Calculations on Y2AlS [Cmcm] with r2SCAN yield a shortest Al–Al bond length of 2.65 Å and a shortest Y–S bond length of 2.71 Å.

With r2SCAN, we obtain for ThCr2Si2-type TlCo2Se2 a shortest Co–Se bond length of 2.43 Å and a shortest Tl–Se bond length of 3.43 Å.

Calculations on triclinic C18H20 [P-1] with r2SCAN+rVV10 yield a shortest C–H bond length of 1.08 Å and a shortest C–C bond length of 1.39 Å.

With r2SCAN, we obtain for orthorhombic Mg5Ag6Ga [Immm] a shortest Ag–Ga bond length of 2.77 Å and a shortest Mg–Ag bond length of 2.82 Å.

Calculations on Ca2GeP2 [Cmc21] with r2SCAN yield a shortest Ge–P bond length of 2.36 Å and a shortest Ca–P bond length of 2.90 Å.

Calculations on tetragonal LaYBC2 [I4mm] with r2SCAN yield a shortest B–C bond length of 1.47 Å, a shortest Y–C bond length of 2.34 Å and a shortest La–C bond length of 2.53 Å.

Calculations on orthorhombic Y(SeH)Se [Pmn2_1] with r2SCAN+rVV10 yield a shortest H–Se bond length of 1.47 Å and a shortest Y–Se bond length of 2.82 Å.

With r2SCAN, we obtain for trigonal Ba3MgPt2O9 [P-3m1] a shortest Pt–O bond length of 1.95 Å, a shortest Mg–O bond length of 2.09 Å and a shortest Ba–O bond length of 2.86 Å.